Computed values

When Rb9NaCu2O6 (C2/m) is calculated with r2SCAN+rVV10, the conventional cell volume (36 atoms) is 834.8 Å³.
When CaC2-type barium carbide is calculated with r²SCAN, the conventional cell volume (Z = 2) is 138.8 Å³.
When trigonal Nb₅WC₃ (P3m1, #156) is calculated with LDA, the conventional cell volume (Z = 1) is 119.8 Å³.
We ran r²SCAN on orthorhombic Ba₂Mg₃ (Fdd2, #43) and found that its conventional cell volume is 1581 Å³ and its number of formula units Z is 8.
When scheelite-type HfSiO4 (I41/a) is calculated with CHGNet 0.3.0 (machine-learned potential), the conventional cell volume (Z = 4) is 237.3 Å³.
We ran r²SCAN on hexagonal HfTi₃Sn₂ (P-6m2, #187) and found that its conventional cell volume is 114.9 Å³ and its number of formula units Z is 1.
We ran HSE on Ni5Au (P4/mmm) (remark: doubtful) and found that its conventional cell volume (6 atoms) is 74.87 Å³.
We ran HISS on orthorhombic PdCd₂Ga (Fmmm, #69) and found that its conventional cell volume is 577.5 Å³ and its number of formula units Z is 8.
When La2W4Pb3SiC2 (I4mm) is calculated with HISS, the conventional cell volume (24 atoms) is 459.5 Å³.
When orthorhombic AuNi₄ (Immm, #71) is calculated with MACE-MPA-0 (machine-learned potential), the conventional cell volume is 123.9 Å³, the number of atoms in the cell is 10 and the volume per atom is 12.39 Å³.
When antiperovskite La₃InO (Pm-3m, #221) is calculated with r²SCAN, the conventional cell volume is 131.5 Å³, the number of formula units Z is 1 and the volume per atom is 26.30 Å³.
When ZnS (P3m1) is calculated with SevenNet-l3i5 (machine-learned potential), the conventional cell volume is 323.9 Å³ and the number of formula units Z is 8.
We ran HSE on hexagonal hafnium monosulfide (P6₃/mmc, #194) and found that its conventional cell volume (4 atoms) is 67.37 Å³ and its volume per atom is 16.84 Å³.
We ran r2SCAN+rVV10 on monoclinic Ag₅Cu₃ (P2/m, #10) and found that its conventional cell volume is 119.0 Å³ and its number of atoms in the cell is 8.
When orthorhombic Mg₂Ru₅B₄ (Pbam, #55) is calculated with r²SCAN, the conventional cell volume (22 atoms) is 246.2 Å³.
We ran GGA-PBEsol on tetragonal NbCrC (P4/nmm, #129) and found that its conventional cell volume (Z = 2) is 67.98 Å³ and its volume per atom is 11.33 Å³.
We ran BEEF-vdW on cubic TiRe₂Si (Fm-3m, #225) and found that its conventional cell volume (16 atoms) is 226.9 Å³ and its volume per atom is 14.18 Å³.
When triclinic ZrAuGaSn (P-1, #2) is calculated with MACE-MPA-0 (machine-learned potential), the conventional cell volume (4 atoms) is 78.91 Å³.
We ran r²SCAN on trigonal TiV₂ (P-3m1, #164) and found that its conventional cell volume is 45.33 Å³ and its number of formula units Z is 1.
We ran r2SCAN+rVV10 on rhombohedral NiSb₂Te₅ (R-3m, #166) and found that its conventional cell volume (hexagonal axes, Z = 3) is 674.9 Å³.
We ran r²SCAN on monoclinic RuOsPO₅ (C2/c, #15) and found that its conventional cell volume is 370.7 Å³ and its number of formula units Z is 4.
We ran r2SCAN+rVV10 on orthorhombic Cs₂Pd₃Se₄ (Fmmm, #69) and found that its conventional cell volume is 1016 Å³ and its number of formula units Z is 4.
We ran r²SCAN on trigonal LiLuTe₂ (P-3m1, #164) and found that its conventional cell volume (4 atoms) is 111.0 Å³.
We ran r²SCAN on γ-MgH2 (Pbcn) and found that its conventional cell volume (12 atoms) is 117.6 Å³.
We ran SevenNet-l3i5 (machine-learned potential) on orthorhombic CrPbO₄ (Cmmm, #65) and found that its conventional cell volume is 146.4 Å³ and its number of atoms in the cell is 12.
We ran GGA-PBE on orthorhombic PtNiSi₂ (Pmn2₁, #31) and found that its conventional cell volume (8 atoms) is 111.1 Å³ and its volume per atom is 13.89 Å³.
When CuFeC2O6 (R-3) is calculated with GGA-PBE, the conventional cell volume (hexagonal axes, Z = 3) is 294.4 Å³.
We ran rVV10 on orthorhombic SnGeS₂ (Pmn2₁, #31) and found that its conventional cell volume (8 atoms) is 192.4 Å³.
We ran rev-vdW-DF2 on orthorhombic TiSn₃O₈ (Immm, #71) and found that its conventional cell volume is 285.8 Å³ and its number of formula units Z is 2.
We ran rev-vdW-DF2 on trigonal ZrSSe (P3m1, #156) and found that its conventional cell volume (3 atoms) is 71.33 Å³.
We ran GFN1-xTB (tight binding) on alpha-bismuth selenide and found that its conventional cell volume (hexagonal axes, Z = 3) is 385.2 Å³.
When tetragonal Cs₂HgO₂ (I4/mmm, #139) is calculated with GGA-PBEsol, the conventional cell volume is 277.7 Å³ and the number of atoms in the cell is 10.